{"compound": "LiBaCl₃", "space_group": "Pm-3m", "method": "r2SCAN + spin-orbit coupling", "hole-band spin splitting [meV]": 0.00, "valence-band spin-splitting coefficient α [eV Å]": 0.00, "conduction-electron spin splitting [meV]": 0.00, "SOC-induced spin-splitting parameter α (conduction band) [eV Å]": 0.00}
{"compound": "C₁₂H₁₂BBrCdN₈", "space_group": "P4/n", "method": "r2SCAN + spin-orbit coupling", "hole-band spin splitting [meV]": 0.00, "valence-band spin-splitting coefficient α [eV Å]": 0.00, "conduction-electron spin splitting [meV]": 0.00, "SOC-induced spin-splitting parameter α (conduction band) [eV Å]": 0.00}
{"compound": "CsLa₂CuS₄", "space_group": "Cmcm", "method": "r2SCAN + spin-orbit coupling", "hole-band spin splitting [meV]": 0.00, "valence-band spin-splitting coefficient α [eV Å]": 0.00, "conduction-electron spin splitting [meV]": 0.00, "SOC-induced spin-splitting parameter α (conduction band) [eV Å]": 0.00}
{"compound": "Ag₃(AsF₆)Cl₂", "space_group": "C2/m", "method": "r2SCAN + spin-orbit coupling", "hole-band spin splitting [meV]": 0.00, "valence-band spin-splitting coefficient α [eV Å]": 0.00, "conduction-electron spin splitting [meV]": 0.00, "SOC-induced spin-splitting parameter α (conduction band) [eV Å]": 0.00}